Calculated properties

HSE12s gives As1 Ir1 Sr1 (P6<sub>3</sub>/mmc, No. 194) a unit cell volume of 138.7 Å³, a number of atoms in the cell of 6 and a volume per atom of 23.12 Å³.
optB88-vdW gives Sn2 Te6 Ti1 (P-3m1, No. 164) a volume of the unit cell (9 atoms) of 290.2 Å³.
SevenNet-0 (machine-learned potential) gives NbVRh2Pt2Zn2 (C222) a cell volume V of 237.7 Å³ and a number of formula units Z of 2.
GGA-PBEsol gives Al1 As1 In1 Sb1 (Pmm2, No. 25) a volume of the conventional unit cell of 114.0 Å³, a number of formula units Z of 1 and a volume per atom of 28.50 Å³.
HSE gives As1 Fe3 (Pm-3n, No. 223) a unit cell volume of 105.0 Å³, a number of atoms in the cell of 8 and a volume per atom of 13.13 Å³.
r2SCAN0 gives F6 Ni1 Pb1 (R-3, No. 148) a cell volume V (hexagonal axes) of 322.0 Å³, a number of formula units Z of 3 and a volume per atom of 13.42 Å³.
optPBE-vdW predicts that molybdenum ditelluride (MoTe<sub>2</sub>) (Pnnm, No. 58) has a cell volume V (6 atoms) of 148.0 Å³.
r2SCAN+rVV10 predicts that half-Heusler HfNiSn (F-43m) has a unit cell volume (Z = 4) of 222.0 Å³.
PET-OMat-S (machine-learned potential) predicts that Al1 Cu1 Ti1 (P-6m2, No. 187) has a unit-cell volume of 44.69 Å³ and a number of formula units Z of 1.
PET-OMat-S (machine-learned potential) predicts that Mn2Cu3Ni3 (P4mm) has a volume of the conventional unit cell of 94.79 Å³ and a number of atoms in the cell of 8.
HISS gives Ga3 Rh4 Sc1 (R-3m, No. 166) a volume of the unit cell (hexagonal axes, Z = 3) of 334.1 Å³.
MACE-MPA-0+D3(BJ) (machine-learned potential) predicts that Ga2Al3InN6 (P1) has a unit cell volume of 138.1 Å³ and a number of formula units Z of 1.
r²SCAN predicts that F11 Ge2 Tl3 (P-1, No. 2) has a cell volume V (Z = 1) of 253.9 Å³.
LDA predicts that stolzite (lead(II) tungstate) has a cell volume V (Z = 4) of 339.6 Å³.
vdW-DF2 predicts that P4 Ta2 V1 W1 (P-6m2, No. 187) has a unit cell volume of 128.7 Å³, a number of formula units Z of 1 and a volume per atom of 16.09 Å³.
r2SCAN+SOC predicts that Ga3 Mg1 Pt1 (I4mm, No. 107) has a unit cell volume of 176.4 Å³ and a number of atoms in the cell of 10.
WC gives Hf1 O8 Si2 Ti1 (I-4m2, No. 119) a cell volume (24 atoms) of 245.6 Å³.
LDA predicts that Na4AuIBrCl (P2/m) has a unit cell volume of 198.5 Å³, a number of atoms in the cell of 8 and a volume per atom of 24.81 Å³.
r²SCAN predicts that C2 Ta1 W2 (R-3m, No. 166) has a volume of the conventional unit cell (hexagonal axes) of 179.4 Å³ and a number of formula units Z of 3.
GGA-PBEsol gives F2 Nb1 S1 (P4/mmm, No. 123) a conventional cell volume of 76.78 Å³ and a number of formula units Z of 1.
HSE predicts that B2 Cr1 Fe1 (Amm2, No. 38) (remark: doubtful) has a unit cell volume (Z = 2) of 66.74 Å³.
r²SCAN gives Cu1 Ge1 Ti2 (P4/mmm, No. 123) a cell volume (4 atoms) of 58.75 Å³.
SevenNet-0+D3(BJ) (machine-learned potential) gives H3 Nb1 Se6 Ta2 (Cm, No. 8) a volume of the unit cell of 436.6 Å³ and a number of atoms in the cell of 24.
GGA-PBEsol predicts that Ba4TiRuO8 (Cmmm) has a unit cell volume (28 atoms) of 418.1 Å³.
r2SCAN+rVV10 gives Au5 Br1 S2 (Cmme, No. 67) a unit cell volume (Z = 4) of 778.9 Å³.
r²SCAN predicts that V5ZnGa4 (P4/mmm) has a unit cell volume (10 atoms) of 142.4 Å³.
HSE06+D3(BJ) gives F8 Mg1 Nb1 O2 V1 (Cm, No. 8) a volume of the unit cell of 384.0 Å³ and a number of formula units Z of 2.
r2SCAN+rVV10 gives Ce1 Rb1 Se3 Zn1 (Cmcm, No. 63) a volume of the unit cell (Z = 4) of 716.4 Å³ and a volume per atom of 29.85 Å³.
GGA-PBEsol gives RbNa2TbCl6 (R3) a volume of the conventional unit cell (hexagonal axes) of 851.1 Å³ and a number of atoms in the cell of 30.
r2SCAN+rVV10 gives Ag3 Sb4 Te8 (C2/m, No. 12) a unit-cell volume of 872.4 Å³ and a number of formula units Z of 2.
HSE06+D3 gives Cd1 Cu2 Ge1 Se1 Te3 (Cm, No. 8) a cell volume V (16 atoms) of 416.3 Å³.
r²SCAN predicts that Al3 La9 N2 (P-3m1, No. 164) has a unit cell volume (Z = 1) of 391.4 Å³.